DFT results

Calculations on K3Ag2NiCl9 (P-3m1) with HSE06 yield a magnitude of the largest Ni magnetic moment within atomic spheres of 1.59 Bohr magnetons.
Calculations on IrRhMg2O8 (Cmmm) (at T = 300 K) with r2SCAN yield a cubic anharmonic force as a percentage of the harmonic force at classical thermal displacements of 15, a percentage of the inverse lifetime of heat-carrying phonons due to four-phonon collisions of 5 and a coherence contribution to lattice thermal conductivity in percent of 1.
Calculations on N at the O position in YLa3O6 (Ia-3) (at the defect's most favorable μ limit) with r2SCAN with HSE06 band edges yield a defect formation energy E^f for a mid-gap Fermi level of 1.77 eV.
Calculations on Ir4Sr7O19 (P-1) with r2SCAN shifted to the HSE06 gap yield a 589 nm refractive index for polarization 36° off the c-axis of 3.03, a refractive index at 589 nm for light polarized at 7° to a of 3.55 and a refractive index for 589 nm light polarised at an angle of 31° to the b-axis of 4.01.
With HSE06, we obtain for Ba2GeO4 (P2_1/m) a calculated minimum direct band gap of 5.59 eV and a calculated band gap with SOC of 5.59 eV.
With r2SCAN, we obtain for NiMg2La (Cmcm) a Drude plasma frequency in the a direction of 4.0 eV, a b-axis plasma energy of 2.3 eV and a c-axis plasma frequency of 3.0 eV.
With r2SCAN, we obtain for TiFe6Al6 (Immm) an EFG tensor eigenvalue Vzz for Ti of -2.67 ×10²¹ V/m², an asymmetry parameter η of the Ti EFG tensor of 0.21, a Ti quadrupolar coupling magnitude of 16.0 MHz and a highest Ti NQR frequency of 3.40 MHz.
Calculations on ZnMgSi2P4 (110) (I-4) with r2SCAN+rVV10 (remark: from the mean of two faces 0.5 eV apart) yield a surface semi-local DFT electron affinity (EA) of 4.12 eV and a surface ionization potential (semilocal DFT) of 5.65 eV.